Simulation summary

AuSn₂Bi intermetallic [Cmcm] was studied in r2SCAN+rVV10, where its cell volume V (16 atoms) equals 440.5 Å³.

Within r2SCAN+rVV10, CaIS₂Sb [C2/m] is found to have a unit cell volume of 566.0 Å³ and a number of formula units Z of 4.

Within DFT-r2SCAN, Hf₃N₂O₃ [Cm] is found to have a volume of the conventional unit cell (32 atoms) of 445.4 Å³.

Within PET-OMat-S (machine-learned potential), TiFePt₂Ni₄ intermetallic [Pmmm] is found to have a unit cell volume (8 atoms) of 101.6 Å³.

Sr2MgIn2N4 [P21/m] was studied in DFT-r2SCAN, where its conventional cell volume (72 atoms) equals 1183 Å³.

Within r2SCAN+rVV10, TaWIrPt₅ intermetallic [Amm2] is found to have a conventional cell volume of 242.5 Å³ and a number of atoms in the cell of 16.

Within OFR2, VPd₂Au intermetallic [R-3m] is found to have a unit-cell volume (hexagonal axes, 12 atoms) of 178.6 Å³.

ordered In₀.₅Ga₀.₅N [R3m] was studied in revPBE+D3(BJ), where its cell volume (hexagonal axes) equals 165.4 Å³ and its number of atoms in the cell equals 12.

the gallium protactinium sulfide GaPaS₄ [I4₁/amd] was studied in DFT-r2SCAN, where its unit cell volume equals 577.7 Å³ and its number of formula units Z equals 4.

Within PET-OMat-S (machine-learned potential), Nb4VSe8 [P63/mmc] is found to have a volume of the conventional unit cell of 542.8 Å³ and a number of atoms in the cell of 26.

Hg₃MgSe₂Te₂ [Cmm2] was studied in PET-OMAD-S (machine-learned potential), where its cell volume V equals 496.5 Å³, its number of formula units Z equals 2 and its volume per atom equals 31.03 Å³.

Within r2SCAN+rVV10, the lanthanum vanadium rhenium oxide LaV₂ReO₁₀ [I4/m] is found to have a unit cell volume (56 atoms) of 1068 Å³.

Ag₅Cl₂PS₄ [Amm2] was studied in DFT-PBEsol, where its volume of the unit cell equals 492.4 Å³ and its number of atoms in the cell equals 24.

CrO₉P₃ [P-6c2] was studied in r2SCAN+U, where its volume of the conventional unit cell equals 352.3 Å³ and its number of formula units Z equals 2.

Within DFT-r2SCAN, As₃Ga₂In₂N [P3m1] is found to have a volume of the unit cell (Z = 1) of 180.9 Å³.

the cobalt titanium zirconium silicide Co₄TiZrSi₄ [C2/m] was studied in MACE-MPA-0 (machine-learned potential), where its unit cell volume equals 265.4 Å³ and its number of formula units Z equals 2.